Calculated properties

Formula	Symmetry	Method	Result
NaSn2Te3	Immm, #71	r²SCAN	unit cell volume (12 atoms) 372.6 Å³
Ga4P3N	Pm-3m, #221	GGA-PBEsol	conventional cell volume 119.5 Å³; number of atoms in the cell 8
NbW2Se2S3Cl	Pm	r2SCAN+rVV10	cell volume V (18 atoms) 350.1 Å³
zinc-blende copper(I) iodide	-	PBE+D3(BJ)	volume of the conventional unit cell 216.2 Å³; number of atoms in the cell 8